First-principles data

Crystal  Symmetry  System  Theory  Result
ZnGaPS  R3m, rhombohedral  temperature: 600, bands: hse06, carriers: electrons, doping: 19  AMSET without the carriers' screening of phonons (r²SCAN's bands fitted to HSE06's, with spin-orbit coupling)  AMSET-calculated electron mobility μe at 600 K 60 cm²/Vs; AMSET-calculated n-type mobility at 600 K along the axis with the second-highest mobility 51 cm²/Vs; POP share of the total electron scattering rate at 600 K (pure crystal) 94 %; polar optical phonon scattering rate of electrons in the pure crystal at 600 K 69.0 per ps; AMSET carrier mobility at an n-type doping level of 10¹⁹ cm⁻³ and T = 600 K 45 cm²/Vs; electrical conductivity at an electron concentration of 10¹⁹ cm⁻³ and 600 K (AMSET) 72 S/cm
HfSe2  P-3m1, trigonal  -  AMSET without the carriers' screening of phonons (r²SCAN's bands fitted to HSE06's, with spin-orbit coupling)  AMSET-calculated electron mobility μe at 600 K 15 cm²/Vs; (S²σ)_max (n-type, T = 600 K, AMSET) 28.2 μW/(cm K²); AMSET-predicted Seebeck coefficient α at 600 K for 10¹⁹ cm⁻³ electron doping -456 μV/K; peak dimensionless figure of merit for electron carriers at 600 K with an assumed phonon thermal conductivity κph 0.77; AMSET-calculated n-type mobility at 600 K along the axis with the second-highest mobility 21 cm²/Vs; polar optical phonon scattering rate of electrons in the pure crystal at 600 K 227.9 per ps